Calculated properties

- BaFeZnGa2 (P4/mmm): DFT (r2SCAN) imaginary dielectric function ε_2 (interband only) at 3 eV 15, imaginary dielectric function ε_2 (interband only) at 5 eV 5.8
- tetragonal NiPd2Pt (#99): hybrid DFT (HSE06) calculated electronic band gap 0.00 eV
- glassy yttrium silicon oxide (Si/(Y+Si) = 0.29): r2SCAN+rVV10 (remark: a learned potential made the glass) high-frequency dielectric constant 3.47, ε_static 14.9
- monoclinic AgMnO2 (#12): hybrid DFT (HSE06) (remark: not the ground state) mean atomic volume 12.7 Å³ per atom
- SnGeO4 (Cmmm), holes: r2SCAN with spin–orbit coupling largest ratio of power factor to scattering time at 300 K 4.8 ×10¹⁰ W/(m K² s), largest ratio of power factor to scattering time at 600 K 13 ×10¹⁰ W/(m K² s), largest ratio of power factor to scattering time at 900 K 23 ×10¹⁰ W/(m K² s)
- orthorhombic TiP2S6 (#43), temperature: 600 K: DFT (r2SCAN) ω at 50% κ_ph accumulation 34 cm^-1, ω at 90% κ_ph accumulation 108 cm^-1
- monoclinic C17H15BrF3NO3 (#4): r2SCAN+rVV10 2p-projected electron count per N site in the occupied bands 1.9, centre of gravity of the occupied N 2p states with respect to the top of the valence band -7.90 eV, 4p-projected electron count per Br site in the occupied bands 5.0, centre of gravity of the occupied Br 4p states with respect to the top of the valence band -1.93 eV, 2p-projected electron count per F site in the occupied bands 5.2, centre of gravity of the occupied F 2p states with respect to the top of the valence band -5.87 eV
- tetragonal LaPd2Bi2 (#129): r2SCAN+rVV10 calculated electronic band gap 0.00 eV
- orthorhombic MoIr3 (#59): DFT (r2SCAN) imaginary dielectric function ε_2 (interband only) at 3 eV 37, imaginary dielectric function ε_2 (interband only) at 5 eV 11
- orthorhombic EuCuSn2 (#63): DFT (r2SCAN) mean net atomic charge of Eu from Bader analysis 1.33 e, mean net atomic charge of Cu from Bader analysis -0.43 e, mean net atomic charge of Sn from Bader analysis -0.45 e
- triclinic C16H22F4I2N2 (#2): hybrid DFT (HSE06) calculated E_g^dir 4.77 eV, calculated band gap with SOC 4.69 eV, calculated min. direct gap (incl. SOC) 4.73 eV
- monoclinic YBiTe3 (#11): r2SCAN+rVV10 d_NN(Bi–Te) 3.02 Å, d_NN(Y–Te) 3.03 Å
- monoclinic Zn3TeSe2 (#9): r2SCAN+rVV10 effective electron mass at 30° to the c direction 0.13 mₑ, electron effective mass at 30° from the normal to the bc plane 0.13 mₑ, electron mass parallel to the b-axis 0.13 mₑ
- trigonal Ce3IBr7 (#156): r2SCAN+rVV10 calculated single-layer band gap 0.00 eV, calculated band gap of the insulating spin channel in the monolayer 4.46 eV
- orthorhombic Ti2Si2O7 (#43): r2SCAN+DMFT at 600 K magnetic-ion character at the poorer band edge in DMFT, set to 0 if gapless or if a wide band determines the gap 92 %
- rhombohedral Ba8Sb3PI4 (#166), Sb-121 Moessbauer spectrometry: r2SCAN+rVV10 Sb isomer shift relative to InSb 1.16 mm/s, nuclear quadrupole coupling constant of antimony -2.05 mm/s, V_zz(Sb) 4.67 ×10²¹ V/m², EFG asymmetry parameter η at the Sb site 0.46
- hexagonal tantalum disulfide (TaS2) (#194), layer: kind 2 of 2: r2SCAN+rVV10 E_vac − E_CBM (monolayer) 5.91 eV, monolayer thickness t (top to bottom atomic plane) 3.12 Å, bulk layer spacing d 5.99 Å, distance of closest approach between atoms of different layers 3.50 Å
- rhombohedral La4C2S (#166): r2SCAN+rVV10 real permittivity ε′ at 633 nm 7.5, imaginary part of the dielectric constant at a wavelength of 633 nm 12
- clinopyroxene MgGeO3 (C2/c): DFT (r2SCAN) bulk elastic modulus 128 GPa; vs measured: bulk modulus = 131 GPa (high-clinoenstatite, elastic wave velocity)
- monoclinic CsFeUN3 (#11): DFT (r2SCAN) absolute value of the spin moment μ_S at the Fe site (SOC included) 2.78 Bohr magnetons
- HfRh6In5 (Cmmm): DFT (r2SCAN) ΔH_f -0.64 eV per atom
- trigonal SrPtTeO6 (#149), temperature: 300 K: DFT (r2SCAN) median group velocity v_g of the heat carriers in the direction of maximum thermal conductivity 2.1 km/s, median lifetime of heat-carrying phonons along the direction of highest thermal conductivity 15 ps
- gray selenium, substitutional chlorine (ClSe): r2SCAN+rVV10 with HSE06 band edges ε(1+/0) − E_v 0.47 eV, E_c − ε(1+/0) 1.10 eV, ε(0/1-) − E_v 0.85 eV, E_c − ε(0/1-) 0.72 eV
- tetragonal HfNiRh2 (#123): DFT (r2SCAN) Hf 5d PDOS at E_F (states/eV/Hf atom) 0.36, Ni 3d PDOS at E_F (states/eV/Ni atom) 0.75, Rh 4d PDOS at E_F (states/eV/Rh atom) 0.75
- CoPd7 (Fm-3m): DFT-PBEsol λ_ep (minority spin) 0.54, λ_tr (minority spin) 0.60
- tetragonal Ca2ZnSn (#123): DFT-PBEsol DOS within ~0.2 eV of E_F 0.375 states/eV per atom, average Fermi velocity 7.062 10⁵ m/s, modulus of rigidity (Hill average) 24.15 GPa, Hill Young's modulus E_H 60.36 GPa, C11 79.45 GPa, C12 4.35 GPa
- LiNbO3-type zinc metatitanate (#161): r2SCAN with the gap of HSE06, with independent particles film extinction coefficient at 193 nm 1.25, optical constant n of the film at a wavelength of 193 nm 2.15
- monoclinic CsZnInCl4 (#11): r2SCAN+rVV10 shifted to the HSE06 gap lowest photon energy with direct absorption coefficient α_dir ≥ 1 μm⁻¹ 3.72 eV, calculated absorption onset energy minus bandgap 0.03 eV, lowest photon energy with direct absorption coefficient α_dir ≥ 10 μm⁻¹ 3.86 eV, direct optical absorption coefficient α at λ = 589 nm 0.00 per μm, η_max of an ideal 0.5 μm thick solar cell (direct transitions only) 0.5 %
- triclinic Rb4Th2(P2Se6)3 (#2), thorium vacancy (VTh), most favourable growth environment for this defect, position 2i, (x, y, z) = (0.19, 0.78, 0.28): r2SCAN+rVV10 with HSE06 band edges (remark: further charges may be stable) defect formation energy ΔH_D,q (q = 0, E_F = E_V) 1.09 eV, defect formation energy ΔH_D,q (q = -1, E_F = E_V) 2.11 eV, defect formation energy ΔH_D,q (q = -2, E_F = E_V) 3.22 eV
- triclinic C6H8Ag2N4O6S(1 0 0) surface (#2), H-terminated, with O (out of HO), H (out of HO) and O beneath: r2SCAN+rVV10 Δz of surface H (positive away from the slab center) 0.58 Å
- trigonal PuCl2 (#164): hybrid DFT (HSE06) calculated single-layer band gap 0.48 eV
- tetragonal Ti2Ir2Au (#127): DFT (r2SCAN) 3d-projected electron count per Ti site in the occupied bands 2.8, titanium 3d band centre (filled states only, Fermi level at zero) -2.55 eV, 5d-projected electron count per Ir site in the occupied bands 8.0, iridium 5d band centre (filled states only, Fermi level at zero) -3.21 eV, 5d-projected electron count per Au site in the occupied bands 9.6, gold 5d band centre (filled states only, Fermi level at zero) -4.66 eV